crystal & space group & functional & result \\
\hline
InCu$_{2}$BSe$_{4}$ & I$\bar{4}$ & r2SCANh, of the electrons alone, at long wavelengths & birefringence Δn 0.016; index of refraction (n) 2.853 \\
CuCoSc$_{2}$C & P4/mmm & DFT (r2SCAN) & lightness (L*) 73; a* (CIELAB colour) -3; color parameter b* 1; chroma in the CIE L*a*b* colour space 3 \\
ordered Sr$_{0.5}$Ca$_{0.5}$YSe$_{2}$ & P2/m & r2SCAN+rVV10 & compression modulus 67 GPa \\
RhAgF$_{4}$ & P2$_{1}$/c & DFT (r2SCAN) & elastic tensor component C$_{46}$ -9.1 GPa \\
Ni2Rh3Pt4 & C2/m & DFT (r2SCAN) & product of resistivity and electron mean free path along the least favourable axis 9.87 ×10⁻¹⁶ Ω m²; degree of transport spin polarisation -21 % \\
L12 Pd$_{3}$Pt & Pm$\bar{3}$m & PET-MAD-S 1.6 (machine-learned potential) & lowest zone-center optical phonon frequency (negative if imaginary) 134.2 cm^-1 \\
Hf3Rh2C2 & I4/mmm & DFT (r2SCAN) & E$_{f}$ -0.97 eV/atom \\
Sn$_{3}$Pd$_{5}$ & Cmmm & DFT (r2SCAN) & avg. Bader charge (Pd) -0.41 e; avg. Bader charge (Sn) 0.69 e \\
Nb$_{2}$Ta$_{4}$C$_{5}$ & C2/m & DFT (r2SCAN) & calculated band gap 0.00 eV \\
IrMgLa$_{2}$O$_{6}$ & R$\bar{3}$ & PBEsol+U & highest polar longitudinal optical phonon frequency 690 cm^-1 \\
δ-NbN (100)/AlAs (110) stack & - & r2SCAN+rVV10 & d$_{min}$ (film–substrate) 1.89 Å; interface dipole barrier -1.54 eV \\
YIr$_{2}$ (110)/TiSi$_{2}$ (021) [Cmcm] stack & - & r2SCAN+rVV10 & work of separation 4.43 J m-2; d$_{min}$ (film–substrate) 2.29 Å; work function of YIr$_{2}$ minus that of TiSi$_{2}$ -0.312 eV \\